Simulation summary

Calculations on SrCa3Pb2Sn2Po6Te2 (Fmmm) with r2SCAN+rVV10 yield a net moment of 0.00 μB/formula unit.

Calculations on MgNiF5 (P21/c) with r2SCAN+U yield a total spin moment of 0.00 μB/formula unit.

With r2SCAN, we obtain for MoCoPt2 (P4/mmm) a magnetic moment of 2.85 μB per formula unit.

Calculations on Zr2CI2 (R-3m) with r2SCAN+D4 yield a magnetic moment of 0.00 μB per formula unit.

Calculations on LiY4AlSi2 (I4/mcm) with r2SCAN yield a net magnetic moment of 0.00 μB per formula unit.

With LDA, we obtain for CrPSe4 (C2/m) (remark: other calculations of this phase find no net moment) a net magnetic moment of 2.95 μB per formula unit.

Calculations on YCo4Si (Cmmm) with r2SCAN yield a magnetic moment of 0.00 μB/formula unit.

With r2SCAN+U, we obtain for tetragonal calcium manganate a magnetic moment per formula unit of 0.00 μB.

Calculations on Mn3Rh2Al3 (P-6m2) with PBEsol (remark: another spin order may be lower) yield a total magnetic moment per formula unit of 10.34 μB.

With r2SCAN, we obtain for Mg2ZrNi2 (I4/mmm) a net moment per formula unit of 0.00 μB.

Calculations on EuPt3B (P4mm) with r2SCAN yield a net magnetic moment of 0.00 μB/formula unit.

Calculations on NaCuMnTe2 (P3m1) with SCAN (remark: other calculations of this phase find no net moment) yield a magnetic moment of 5.0 μB per formula unit.